DFT results

formula, symmetry, functional, result
molybdenum, -, PBEsol, unit cell volume 30.71 Å³; number of atoms in the cell 2; volume per atom 15.35 Å³
Cs₄HTeI, "I4mm, tetragonal", r2SCAN+rVV10, unit cell volume (Z = 2) 642.5 Å³; volume per atom 45.89 Å³
HfSnSi₂CGe₃, "Cm, monoclinic", HISS, unit cell volume (Z = 2) 318.8 Å³
Li₂Au₆In, "P4₂/mnm, tetragonal", r2SCAN, conventional cell volume 306.0 Å³; number of formula units Z 2
PSOF7, P1, r2SCAN, cell volume (10 atoms) 160.4 Å³
K₃FeO₃, "C2/m, monoclinic", r2SCAN+U, unit cell volume (28 atoms) 500.4 Å³; volume per atom 17.87 Å³
V₄AuCuC₂, "P6̄m2, hexagonal", PET-MAD-S 1.6 (machine-learned potential), unit cell volume (8 atoms) 93.85 Å³
Al3PAs2, Cmc21, GFN1-xTB (tight binding), conventional cell volume (24 atoms) 515.7 Å³
Pd₆Te₅S, "R32, rhombohedral", PBEsol, "conventional cell volume (hexagonal axes, Z = 3) 727.4 Å³"
Al₄N₃P, "P3m1, trigonal", r2SCAN, volume of the conventional unit cell 99.78 Å³; number of formula units Z 1
Sr₂CuMnO₅, "Pmmm, orthorhombic", r2SCAN+U, unit cell volume (Z = 1) 109.7 Å³
ZrNi₄Au, "F4̄3m, cubic", HISS, unit cell volume 307.5 Å³; number of formula units Z 4
TlGaSeTe, "Fmmm, orthorhombic", PET-OMat-S (machine-learned potential), unit cell volume (32 atoms) 969.8 Å³; volume per atom 30.31 Å³
CdZn₂Sn, "F4̄3m, cubic", MACE-MPA-0 (machine-learned potential), volume of the conventional unit cell (Z = 4) 343.2 Å³
Ru₂FeSn, "Fm3̄m, cubic", r2SCAN, unit cell volume (16 atoms) 236.5 Å³
Cu3Au-type Pt₃Sn, -, optB88-vdW, unit cell volume 67.30 Å³; number of atoms in the cell 4; volume per atom 16.83 Å³
TiW, "R3̄m, rhombohedral", PBE, "unit cell volume (hexagonal axes, Z = 3) 99.72 Å³"
RbNa₂PtF₈, "P2/m, monoclinic", r2SCAN, unit-cell volume (Z = 1) 190.4 Å³
YSc₄InN₆, "Amm2, orthorhombic", r2SCAN, cell volume V 343.4 Å³; number of formula units Z 2
tavorite FeSO₄F, "C2/c, monoclinic", PBE+U, unit cell volume (28 atoms) 349.2 Å³; volume per atom 12.47 Å³
CuScSn₂O₆, "Amm2, orthorhombic", LDA, unit cell volume 251.3 Å³; number of formula units Z 2
NaMgCd₃P₃, "P2₁/m, monoclinic", r2SCAN, cell volume V (Z = 2) 358.9 Å³
Na₃InCl₆, "R3̄, rhombohedral", r2SCAN+D3(BJ)-ATM, cell volume (hexagonal axes) 743.1 Å³; number of atoms in the cell 30
Mg₂MnPuO₆, "R3, rhombohedral", r2SCAN+U, "cell volume (hexagonal axes, Z = 3) 335.4 Å³"